Computed values

Task: estimate the r2SCAN+U result for NdCrO3 (Pnma).
Answer: 50 K vibrational entropy 5.5 J/(mol K), 100 K vibrational entropy 21.5 J/(mol K), 200 K vibrational entropy 59.5 J/(mol K), 298 K vibrational entropy 94.0 J/(mol K), 600 K vibrational entropy 169.5 J/(mol K) and 1000 K vibrational entropy 230.5 J/(mol K)

Task: estimate the DFT (r2SCAN) result for MoSi2-type Ti2Pd (I4/mmm).
Answer: 50 K vibrational entropy 7.8 J/(mol K), 100 K vibrational entropy 28.8 J/(mol K), 200 K vibrational entropy 66.6 J/(mol K), 298 K vibrational entropy 93.0 J/(mol K), 600 K vibrational entropy 143.4 J/(mol K) and 1000 K vibrational entropy 181.2 J/(mol K)